First-principles data

DFT (r2SCAN) gives ordered Ta0.5Nb1.5CAs [P3m1] a permittivity at 633 nm (ε1) of -1.2 and a permittivity at 633 nm (ε2) of 23. r2SCAN+U+rVV10 gives CoTl3Cl5 [I4/mcm] a net moment of 0.00 μB/atom. r2SCAN with HSE06 band edges predicts that Tb on Mg's site in Mg4P6N12S [I-43m] (in the growth that favours it most) has a formation energy with Fermi level in mid gap of 1.11 eV. r2SCAN+U+rVV10 predicts that ZnMn3O10 [P1] has an energy of formation of -1.37 eV/atom. r2SCAN+U gives VK2Cl4F2 [C2/m] an electron mass (at 18° from c) of 12 m_e, an electron mass (at 18° from the normal to the bc plane) of 21 m_e and an electron mass (along b) of 46 m_e. G0W0+BSE gives C12H14Cl2N2O8 [P-1] (at p = 3 GPa) a binding energy of the lowest direct exciton of 1.047 eV, an energy of the lowest bright exciton of 5.066 eV and a refractive index at 589 nm with excitons of 1.726. DFT (r2SCAN) gives TiCoKS3 [P21/m] a nearest neighbours (Co–S) of 2.23 Å, a nearest neighbours (Ti–S) of 2.42 Å and a nearest neighbours (K–S) of 3.12 Å. PET-OMat-S (machine-learned potential) gives LaNaTe2 [R-3m] an energy of formation of -1.42 eV/atom. r2SCAN+rVV10 predicts that a film of molybdenum ditelluride (001) (P21/m) on dititanium carbide (111) (Fd-3m) has a work of separation of 2.22 J/m², a shortest distance across of 2.68 Å and a contact potential of 0.02 eV. DFT (r2SCAN) predicts that Ti8C5O3 [R-3m] has a field gradient Vzz (O) of 0.66 ×10²¹ V/m², a field gradient's asymmetry (O) of 0.27, a quadrupole coupling size (O) of 0.408 MHz and a highest NQR line (O) of 0.121 MHz. r2SCAN+rVV10 gives Ga2BiTe4 [I4/m] an electrons per atom (filled shells, Ga 4p) of 1.9, an electrons per atom (filled shells, Te 5s) of 1.8, a band centre from the valence band top (filled shells, Te 5s) of -10.61 eV, an electrons per atom (filled shells, Te 5p) of 4.3 and a band centre from the valence band top (filled shells, Te 5p) of -2.20 eV. HSE06+D3 gives GdC2 [I4/mmm] (remark: in its own antiferromagnetic order) a net moment of 0.00 μB/atom. r2SCAN + spin-orbit coupling gives p-type conduction in Bi2TeO6 [P21/c] (remark: The holes are so heavy that they may hop rather than move in bands, which the calculation assumes) a highest power factor over relaxation time (300 K) of 12 ×10¹⁰ W/(m K² s), a highest power factor over relaxation time (600 K) of 13 ×10¹⁰ W/(m K² s) and a highest power factor over relaxation time (900 K) of 14 ×10¹⁰ W/(m K² s). r2SCAN+rVV10 predicts that a-Si0.86Mg0.14O1.24N0.413 (remark: a learned potential made the glass) has a mean Born charge (Mg) of 2.08 e, a mean Born charge (N) of -2.09 e, a mean Born charge (O) of -1.76 e and a mean Born charge (Si) of 3.20 e. r2SCAN+U predicts that U2CeRb3O9 [P3m1] has a nearest neighbours (U–O) of 2.07 Å, a nearest neighbours (Ce–O) of 2.22 Å and a nearest neighbours (Rb–O) of 3.06 Å. HISS+SOC gives Rb2TiWN4 [I-4] (-1% biaxial strain in the (001) plane) a computed smallest direct gap of 3.385 eV, a hole mass (harmonic mean over directions) of 0.665 m_e, an energy relative to the unstrained cell of 1.174 meV/atom and a mean in-plane stress, positive in tension of -1.041 GPa.